DFT results

PBE+D3 gives triclinic AlInP6O18 [P1] a volume of the unit cell of 321.2 Å³, a number of atoms in the cell of 26 and a volume per atom of 12.35 Å³.